First-principles data

[DFT (r2SCAN)] Cs₂Sr₂SbAsO₆ [P3̄]: unit cell volume = 517.7 Å³, number of formula units Z = 2
[DFT (r2SCAN)] Cs₂PbCl₂At₂ [I4/mmm]: unit cell volume (Z = 2) = 639.8 Å³
[MS2] Re₂P [Pnma]: unit cell volume = 161.4 Å³, number of formula units Z = 4
[r2SCAN+rVV10] Pb₂Se₃ [R3̄m]: unit cell volume (hexagonal axes) = 410.9 Å³, number of atoms in the cell = 15
[DFT (r2SCAN)] MgNiIr [P4₃22]: volume of the unit cell (Z = 4) = 173.0 Å³
[r2SCAN+rVV10] Sr₃HfO₅ [P4/mbm]: unit-cell volume (18 atoms) = 282.1 Å³
[DFT (r2SCAN)] Zr₃CoGa₅ [P6̄2m]: conventional cell volume (Z = 1) = 149.6 Å³
[DFT (r2SCAN)] FrNbF₆ [R3̄]: volume of the conventional unit cell (hexagonal axes, 24 atoms) = 447.3 Å³, volume per atom = 18.64 Å³
[DFT (r2SCAN)] Hf₂SiN₄ [P2₁/c]: unit cell volume (28 atoms) = 304.1 Å³, volume per atom = 10.86 Å³
[DFT-PBEsol] Li2TlAsBr6 [R-3]: volume of the unit cell (hexagonal axes, 30 atoms) = 892.4 Å³, volume per atom = 29.75 Å³
[DFT (LDA)] In4TeSe2S [P3m1]: unit cell volume = 232.1 Å³, number of formula units Z = 1
[r2SCAN+U] CeCmV₂O₈ [I4̄m2]: unit cell volume = 349.0 Å³, number of atoms in the cell = 24